DFT results

crystal & space group & theory & remark & result \\
\hline
tetragonal Zr$_{2}$As$_{3}$Se & No. 99 & DFT-r2SCAN & - & cell volume 117.2 Å³; number of atoms in the cell 6; volume per atom 19.53 Å³ \\
ZrWAlC & P-3m1 & DFT (LDA) & - & cell volume (8 atoms) 117.3 Å³; volume per atom 14.66 Å³ \\
cyclohexasulfur (sulfur) & - & RPBE & it relaxed far from the starting structure & unit cell volume (hexagonal axes) 848.0 Å³; number of atoms in the cell 18; volume per atom 47.11 Å³ \\
LiGeP & P63mc & DFT-PBEsol & - & unit-cell volume (6 atoms) 109.8 Å³; volume per atom 18.30 Å³ \\
Mn5Cl6 & P-31m & DFT-r2SCAN & - & volume of the unit cell (Z = 1) 375.6 Å³; volume per atom 34.15 Å³ \\
Li2MnGaF7 & Imma & PBE+U & - & volume of the unit cell 561.9 Å³; number of atoms in the cell 44 \\
MnTa2W2Cr & C2/m & DFT-r2SCAN & doubtful & cell volume V 187.1 Å³; number of atoms in the cell 12 \\
hexagonal Ti$_{12}$In$_{2}$TlSn & No. 187 & DFT-PBEsol & - & volume of the conventional unit cell 279.5 Å³; number of formula units Z 1 \\
SnTeO4 & Cmmm & DFT-PBEsol & - & unit cell volume (12 atoms) 160.9 Å³ \\
trigonal Ni$_{7}$VO$_{16}$ & No. 164 & r2SCAN+U+rVV10 & - & volume of the unit cell (24 atoms) 235.0 Å³ \\
monoclinic CrAsP & No. 12 & DFT-r2SCAN & - & unit cell volume 174.6 Å³; number of formula units Z 4 \\
orthorhombic Ta$_{2}$NbW$_{2}$Mo$_{2}$ & No. 38 & DFT-PBEsol & - & unit cell volume 456.3 Å³; number of atoms in the cell 28 \\
orthorhombic W$_{2}$SiGe & No. 47 & PET-OMat-S (machine-learned potential) & - & cell volume 61.05 Å³; number of formula units Z 1 \\
monoclinic Co$_{10}$SiGe & No. 12 & DFT-r2SCAN & - & cell volume V 266.2 Å³; number of atoms in the cell 24; volume per atom 11.09 Å³ \\
cubic LiAlCo$_{4}$Se$_{8}$ & No. 216 & PET-OMat-S (machine-learned potential) & - & unit-cell volume (56 atoms) 1064 Å³ \\
zinc-blende AlP & F-43m & PET-OMAD-S (machine-learned potential) & - & unit cell volume (8 atoms) 163.7 Å³ \\
rhombohedral potassium hexafluoroarsenate & - & DFT-r2SCAN & - & unit-cell volume (hexagonal axes) 373.9 Å³; number of formula units Z 3 \\
tetragonal AgIn$_{2}$SbS$_{2}$ & No. 119 & PET-MAD-S 1.6 (machine-learned potential) & - & cell volume V 334.0 Å³; number of formula units Z 2 \\
rhombohedral SmOH & No. 166 & DFT-PBEsol & - & volume of the conventional unit cell (hexagonal axes) 237.7 Å³; number of atoms in the cell 18; volume per atom 13.21 Å³ \\
ScIn3O6 & R3 & DFT-r2SCAN & - & volume of the conventional unit cell (hexagonal axes) 374.7 Å³; number of atoms in the cell 30; volume per atom 12.49 Å³ \\
triclinic W$_{2}$NiCu & No. 2 & DFT-r2SCAN & - & unit cell volume 1090 Å³; number of formula units Z 20 \\
monoclinic WMoSe$_{4}$ & No. 8 & optPBE-vdW & - & volume of the conventional unit cell (12 atoms) 260.8 Å³ \\
tetragonal MgLaPd$_{2}$Ga & No. 119 & DFT-r2SCAN & - & unit cell volume 204.3 Å³; number of formula units Z 2 \\
tetragonal LiK$_{2}$AgO$_{2}$ & No. 139 & HSE12s & - & conventional cell volume 235.4 Å³; number of atoms in the cell 12 \\
CuGaTe2 & Cm & DFT-r2SCAN & - & unit-cell volume (8 atoms) 220.1 Å³ \\
rhombohedral Rb$_{5}$CuSb$_{2}$ & No. 166 & r2SCAN+rVV10 & - & unit cell volume (hexagonal axes) 935.5 Å³; number of formula units Z 3 \\
orthorhombic barium disulfide & No. 71 & r2SCAN+D3(BJ) & - & volume of the conventional unit cell 182.2 Å³; number of atoms in the cell 6 \\
trigonal AlGa$_{2}$N$_{3}$ & No. 156 & PET-OMat-S (machine-learned potential) & - & cell volume V 68.27 Å³; number of formula units Z 1 \\
BeZnS2 & Pmc21 & optB88-vdW & - & conventional cell volume 136.9 Å³; number of formula units Z 2; volume per atom 17.11 Å³ \\
orthorhombic La$_{4}$Cu$_{3}$Ag & No. 25 & DFT-r2SCAN & - & volume of the unit cell (Z = 1) 207.6 Å³ \\
Ba2YNi3O7 & Pmmm & PBE+U & - & volume of the unit cell 177.1 Å³; number of formula units Z 1 \\
ThScAu2InSn & P3m1 & DFT-r2SCAN & - & cell volume V (Z = 1) 140.6 Å³ \\